Computed values

| compound | space group | theory | near-Fermi-level density of states (DOS, window half-width ≈ 0.2 eV) [states/eV per atom] | spin polarization near the Fermi level [%] | highest spin moment of any atom [Bohr magnetons] |
|---|---|---|---|---|---|
| hexagonal magnesium vanadium nitride MgVN$_{2}$ | #194 | r2SCAN meta-GGA | 0.179 | -70.36 | 0.926 |